{"formula": "Ag1 Ca1 Zn5", "sg": "Pnma", "xc": "r²SCAN", "distance to the convex hull [meV/atom]": 0.0, "cohesive energy of the solid [eV per atom]": 2.00, "DOS at the Fermi level [per eV per atom]": 0.22, "bare linear specific-heat coefficient γb [mJ/(mol K²)]": 3.64, "ρ [g/cc]": 6.76}
{"formula": "Cr1 Pd6 Sc1", "sg": "P4/mmm", "xc": "r²SCAN", "distance to the convex hull [meV/atom]": 14, "cohesive energy of the solid [eV per atom]": 4.51, "DOS at the Fermi level [per eV per atom]": 0.88, "bare linear specific-heat coefficient γb [mJ/(mol K²)]": 16.56, "ρ [g/cc]": 10}
{"formula": "Fe2 Nd1 Si2 (101) surface", "sg": "I4/mmm", "case": "film 3.7 angstroms in thickness", "xc": "PBEsol+DMFT", "electronic heat capacity coefficient [mJ/(mol K²)]": 31.635}
{"formula": "La2 O7 Pb2", "sg": "Fd-3m", "xc": "a learned potential, harmonic, at constant volume, on a structure that the potential relaxed and DFT didn't", "constant-volume heat capacity CV at 298 K (MLIP, harmonic approximation) [J/(mol K)]": 226}
{"formula": "V14WMo", "sg": "Cmmm", "xc": "r²SCAN", "distance to the convex hull [meV/atom]": 13, "cohesive energy of the solid [eV per atom]": 4.97, "DOS at the Fermi level [per eV per atom]": 1.17, "bare linear specific-heat coefficient γb [mJ/(mol K²)]": 44.0, "ρ [g/cc]": 7.53, "SOC-corrected formation energy [eV per atom]": -0.032}
{"formula": "MoSi2-type Zr2Pd", "sg": "I4/mmm", "xc": "r²SCAN", "lattice vibrational entropy at 50 K [J/(mol K)]": 15.6, "lattice vibrational entropy at 100 K [J/(mol K)]": 45.3, "lattice vibrational entropy at 200 K [J/(mol K)]": 88.8, "lattice vibrational entropy at 298 K [J/(mol K)]": 117.0, "lattice vibrational entropy at 600 K [J/(mol K)]": 168.3, "lattice vibrational entropy at 1000 K [J/(mol K)]": 206.1}
{"formula": "Ir2 Nb1 Ta5", "sg": "P-4m2", "xc": "r²SCAN", "distance to the convex hull [meV/atom]": 0.0, "cohesive energy of the solid [eV per atom]": 8.09, "DOS at the Fermi level [per eV per atom]": 0.34, "bare linear specific-heat coefficient γb [mJ/(mol K²)]": 6.32, "ρ [g/cc]": 16.89, "SOC-corrected formation energy [eV per atom]": -0.557}
{"formula": "Ti2InN MAX phase", "xc": "r²SCAN", "Cv(50 K) [J/(mol K)]": 14.0, "Cv(100 K) [J/(mol K)]": 40.0, "Cv(200 K) [J/(mol K)]": 69.6, "Cv(298 K) [J/(mol K)]": 82.8, "Cv(600 K) [J/(mol K)]": 94.8, "Cv(1000 K) [J/(mol K)]": 98.0}
{"formula": "Ca2Ag2Au", "sg": "C2/m", "xc": "r²SCAN", "distance to the convex hull [meV/atom]": 46, "cohesive energy of the solid [eV per atom]": 3.13, "DOS at the Fermi level [per eV per atom]": 0.40, "bare linear specific-heat coefficient γb [mJ/(mol K²)]": 4.70, "ρ [g/cc]": 6.73, "SOC-corrected formation energy [eV per atom]": -0.465}
{"formula": "magnesium manganese silicate olivine (MgMnSiO4)", "xc": "r²SCAN+U", "lattice vibrational entropy at 50 K [J/(mol K)]": 3.5, "lattice vibrational entropy at 100 K [J/(mol K)]": 21.0, "lattice vibrational entropy at 200 K [J/(mol K)]": 67.2, "lattice vibrational entropy at 298 K [J/(mol K)]": 109.9, "lattice vibrational entropy at 600 K [J/(mol K)]": 208.6, "lattice vibrational entropy at 1000 K [J/(mol K)]": 291.9}
{"formula": "Au1 In3 Mg4", "sg": "P4/mmm", "xc": "r²SCAN", "distance to the convex hull [meV/atom]": 15, "cohesive energy of the solid [eV per atom]": 2.44, "DOS at the Fermi level [per eV per atom]": 0.37, "bare linear specific-heat coefficient γb [mJ/(mol K²)]": 7.04, "ρ [g/cc]": 6.17, "SOC-corrected formation energy [eV per atom]": -0.258}
{"formula": "Ta5NbRu4", "sg": "C2/m", "xc": "r²SCAN", "distance to the convex hull [meV/atom]": 55, "cohesive energy of the solid [eV per atom]": 7.47, "DOS at the Fermi level [per eV per atom]": 0.70, "bare linear specific-heat coefficient γb [mJ/(mol K²)]": 16.6, "ρ [g/cc]": 14.49, "SOC-corrected formation energy [eV per atom]": -0.343}
{"formula": "RuRh2Ga3", "sg": "P-3m1", "xc": "r²SCAN", "distance to the convex hull [meV/atom]": 0.0, "cohesive energy of the solid [eV per atom]": 4.93, "DOS at the Fermi level [per eV per atom]": 0.21, "bare linear specific-heat coefficient γb [mJ/(mol K²)]": 2.88, "ρ [g/cc]": 10.61}
{"formula": "Ca1 Mn2 P2", "sg": "P-3m1", "xc": "r²SCAN, quasi-harmonic to first order, at constant pressure, with the electrons' part, if any", "r2SCAN isobaric heat capacity at room temperature [J/(mol K)]": 115.0}
{"formula": "CoRh5", "sg": "P2/m", "xc": "r²SCAN", "distance to the convex hull [meV/atom]": 30, "cohesive energy of the solid [eV per atom]": 5.30, "DOS at the Fermi level [per eV per atom]": 1.11, "bare linear specific-heat coefficient γb [mJ/(mol K²)]": 15.78, "ρ [g/cc]": 11.87}
{"formula": "cesium praseodymium sulfate (CsPr(SO4)2)", "sg": "Pnna", "xc": "r²SCAN", "Cv(50 K) [J/(mol K)]": 56, "Cv(100 K) [J/(mol K)]": 107, "Cv(200 K) [J/(mol K)]": 163, "Cv(298 K) [J/(mol K)]": 200, "Cv(600 K) [J/(mol K)]": 259, "Cv(1000 K) [J/(mol K)]": 282}
{"formula": "C1 Ce2 I5 Y2", "sg": "C2/m", "xc": "r²SCAN+rVV10", "distance to the convex hull [meV/atom]": 14, "cohesive energy of the solid [eV per atom]": 4.54, "DOS at the Fermi level [per eV per atom]": 0.39, "bare linear specific-heat coefficient γb [mJ/(mol K²)]": 9.3, "ρ [g/cc]": 5.68, "SOC-corrected formation energy [eV per atom]": -1.292}
{"formula": "CaCo3B2", "sg": "P6/mmm", "xc": "PBEsol+DMFT", "electronic heat capacity coefficient [mJ/(mol K²)]": 7.008}
{"formula": "Cd3ZnO4", "sg": "P-43m", "xc": "r²SCAN", "Cv(50 K) [J/(mol K)]": 51.2, "Cv(100 K) [J/(mol K)]": 88.0, "Cv(200 K) [J/(mol K)]": 141.6, "Cv(298 K) [J/(mol K)]": 167.2, "Cv(600 K) [J/(mol K)]": 190.4, "Cv(1000 K) [J/(mol K)]": 196.0}
{"formula": "Al1 In2 Y1", "sg": "P4/mmm", "xc": "r²SCAN", "distance to the convex hull [meV/atom]": 55, "cohesive energy of the solid [eV per atom]": 3.58, "DOS at the Fermi level [per eV per atom]": 0.45, "bare linear specific-heat coefficient γb [mJ/(mol K²)]": 4.24, "ρ [g/cc]": 6.32}
{"formula": "Co1 Re1 Tb1", "sg": "Imma", "xc": "r²SCAN, quasi-harmonic to first order, at constant pressure, with the electrons' part, if any", "r2SCAN isobaric heat capacity at room temperature [J/(mol K)]": 74.4}
{"formula": "Ge8 Pd21", "sg": "I4_1/a", "xc": "r²SCAN", "distance to the convex hull [meV/atom]": 0.0, "cohesive energy of the solid [eV per atom]": 4.51, "DOS at the Fermi level [per eV per atom]": 0.28, "bare linear specific-heat coefficient γb [mJ/(mol K²)]": 19.4, "ρ [g/cc]": 10.76, "lab value": "density 10.92 g/cm³ (Pt8Al21 type)"}
{"formula": "Ag2 Sr2 Zn1", "sg": "C2/m", "xc": "r²SCAN", "distance to the convex hull [meV/atom]": 9, "cohesive energy of the solid [eV per atom]": 2.43, "DOS at the Fermi level [per eV per atom]": 0.46, "bare linear specific-heat coefficient γb [mJ/(mol K²)]": 5.35, "ρ [g/cc]": 5.51}
{"formula": "Heusler TiCo2Al", "sg": "Fm-3m", "case": "(001) biaxial strain, ε = +2.4%", "xc": "PBEsol+DMFT", "electronic heat capacity coefficient [mJ/(mol K²)]": 17.324}